Simulation summary

Formula	Symmetry	Functional	Result
Co2InSm6	Immm	r2SCAN meta-GGA	average Bader charge of Sm 0.86 e; average Bader charge of Co -1.65 e; average Bader charge of In -1.89 e
Ni2PtSi	P4/mmm	r2SCAN meta-GGA	average Bader charge of Ni 0.10 e; average Bader charge of Pt -1.00 e; average Bader charge of Si 0.79 e
Pb3Pa2Se8	C2/m	r2SCAN+rVV10	average Bader charge of Pb 0.96 e; average Bader charge of Pa 2.13 e; average Bader charge of Se -0.89 e
GeNbS2	P6_3/mmc	r2SCAN meta-GGA	average Bader charge of Ge 0.36 e; average Bader charge of Nb 1.55 e; average Bader charge of S -0.96 e
As4Ni2Pd2TiZr2	Pm	r2SCAN meta-GGA	average Bader charge of Zr 1.64 e; average Bader charge of Ti 1.49 e; average Bader charge of Ni -0.20 e; average Bader charge of Pd -0.45 e; average Bader charge of As -0.87 e
MgRu2Sb	Fm-3m	r2SCAN meta-GGA	average Bader charge of Mg 1.61 e; average Bader charge of Ru -0.93 e; average Bader charge of Sb 0.24 e
BiPtSr	P-6m2	r2SCAN+rVV10	average Bader charge of Sr 1.44 e; average Bader charge of Pt -1.16 e; average Bader charge of Bi -0.28 e
HgIn2Se2Te2	P1	r2SCAN+rVV10	average Bader charge of Hg 0.26 e; average Bader charge of In 0.96 e; average Bader charge of Te -0.41 e; average Bader charge of Se -0.69 e